Computed values

[r2SCAN shifted to the HSE06 gap + SOC] CdPb2Br6 (space group No. 147): refractive index perpendicular to the c axis at 589 nm = 2.39, nc(589 nm) = 2.26